Simulation summary

tetragonal Pd2Ta(001) slab [I4/mmm], d_slab = 4.2 Å by GGA-PBEsol => calculated band gap 0.0 eV
tetragonal InMg2AgS4 [I-42m], point defect V_S by r2SCAN with HSE06 band edges (remark: further charges may be stable) => zero-phonon transition energy for electron capture by the q = +2 defect 1.54 eV, Franck-Condon shift dFC for capture of an electron by a center of charge +2 1.30 eV, ⟨ħω⟩ (e⁻ capture, initial q = +2) 11 meV, lower bound on the Huang–Rhys factor S for electron capture in charge state +2 114.0, configuration-coordinate crossing-point barrier for electron capture by the +2 charge state 0.01 eV
orthorhombic GeF2(001) slab [P2_12_12_1], outermost layer F, subsurface Ge, from the bulk band edges by r2SCAN+rVV10 => surface EA 2.8 eV
Nb2W3 [I4/mmm] by r2SCAN meta-GGA => enthalpy of formation -0.1 eV atom⁻¹